{"compound": "SeTeZr", "space_group": "P63mc", "method": "r²SCAN+rVV10", "K/μ": 1.87, "longitudinal sound velocity [km/s]": 2.95, "transverse speed of sound [km/s]": 1.65, "Debye-averaged speed of sound [km/s]": 1.84, "Debye temperature [K]": 178, "amorphous limit of the lattice thermal conductivity [W/m·K]": 0.37}
{"compound": "strontium tellurate", "space_group": "Pbcn", "method": "DFT (r2SCAN)", "K/μ": 3.07, "longitudinal sound velocity [km/s]": 4.88, "transverse speed of sound [km/s]": 2.32, "Debye-averaged speed of sound [km/s]": 2.61, "Debye temperature [K]": 313, "amorphous limit of the lattice thermal conductivity [W/m·K]": 0.86}